Simulation summary

With DFT-r2SCAN, we obtain for ZrRu2Si2 (space group I4/mmm) a plasma energy ħω_p of 5.15 eV, a Fermi velocity v_F (rms) of 7.05 ×10⁵ m/s, a ρ_0λ product of 13.3 ×10⁻¹⁶ Ω m², a minimum unscreened plasma frequency of 4.52 eV, a maximum plasma frequency of 6.23 eV and a ρλ product along the best axis of 9.88 ×10⁻¹⁶ Ω m².
Calculations on Cu3TiTe4 (space group No. 215) with r2SCAN+rVV10 yield a plasma energy ħω_p of 2.41 eV, a Fermi velocity v_F (rms) of 2.54 ×10⁵ m/s and a ρ_0λ product of 22.6 ×10⁻¹⁶ Ω m².